Computed values

## IrCdF₆ (space group No. 148)
r2SCAN+D3(BJ) results
volume of the conventional unit cell (hexagonal axes, 24 atoms): 327.6 Å³

## Ca₃BaTe₄ (space group No. 221)
MACE-MPA-0 (machine-learned potential) results
unit cell volume: 290.5 Å³
number of formula units Z: 1

## Zn₂BeS₃ (space group No. 44)
DFT (PBEsol) results
volume of the unit cell (Z = 2): 208.3 Å³

## Ru₂LaGe₂ (space group No. 139)
DFT (r2SCAN) results
unit cell volume: 188.2 Å³
number of formula units Z: 2
volume per atom: 18.82 Å³

## GaNb₄C₂ (space group No. 194)
DFT (r2SCAN) results
volume of the unit cell (14 atoms): 200.1 Å³
volume per atom: 14.29 Å³

## AgCrHf (space group No. 129)
MACE-MPA-0 (machine-learned potential) results
volume of the unit cell (Z = 2): 102.7 Å³

## La4SnS3 (space group I4/mmm)
r2SCAN+rVV10 results
conventional cell volume (16 atoms): 447.0 Å³
volume per atom: 27.94 Å³

## copper antimony disulfide (space group No. 160)
MACE-MPA-0 (machine-learned potential) results
cell volume (hexagonal axes, 12 atoms): 275.6 Å³
volume per atom: 22.97 Å³

## perovskite TiYO₃
DFT (r2SCAN) results
unit-cell volume: 230.0 Å³
number of atoms in the cell: 20
volume per atom: 11.50 Å³

## GaMg₂ (space group No. 189)
PET-OMat-S (machine-learned potential) results
cell volume (6 atoms): 124.6 Å³
volume per atom: 20.76 Å³

## CdSe (space group P63/mmc)
revPBE+D3(BJ) results
unit cell volume: 90.71 Å³
number of atoms in the cell: 4
volume per atom: 22.68 Å³

## NbZr₂C₂ (space group No. 12)
DFT (r2SCAN) results
unit cell volume: 295.0 Å³
number of formula units Z: 4

## orthorhombic ruthenium diboride
DFT (r2SCAN) results
cell volume V: 53.76 Å³
number of atoms in the cell: 6

## CaWO4 (space group I41/a)
M06-SX results
unit cell volume (Z = 4): 318.0 Å³
volume per atom: 13.25 Å³

## PTO (space group No. 11)
hybrid DFT (HSE06) results
conventional cell volume: 155.9 Å³
number of formula units Z: 2
volume per atom: 15.59 Å³

## Na₂FeC₅N₆H₄O₃ (space group No. 58)
DFT (r2SCAN) results
unit cell volume: 1126 Å³
number of atoms in the cell: 84
volume per atom: 13.40 Å³

## AuLiB₂C₂ (space group No. 44)
DFT (PBEsol) results
cell volume: 227.5 Å³
number of formula units Z: 4

## BiAgSrBa (space group No. 216)
hybrid DFT (HSE06) results
volume of the unit cell: 565.3 Å³
number of formula units Z: 4

## sodium aluminate (space group No. 227)
PET-OMAD-S (machine-learned potential) results
cell volume: 506.9 Å³
number of formula units Z: 8

## HfZnN₂ (space group No. 156)
MS0 results
volume of the unit cell (Z = 1): 47.83 Å³
volume per atom: 11.96 Å³

## lead polonide (space group No. 216)
r2SCAN+SOC results
unit cell volume (Z = 4): 410.1 Å³

## Au₂K (space group No. 74)
DFT (r2SCAN) results
volume of the conventional unit cell: 303.1 Å³
number of formula units Z: 4

## ZnNi₈Si₂ (space group No. 12)
DFT (r2SCAN) results
volume of the conventional unit cell (Z = 2): 236.7 Å³

## SrMg₂S₃ (space group No. 164)
DFT (LDA) results
cell volume V (6 atoms): 119.5 Å³
volume per atom: 19.92 Å³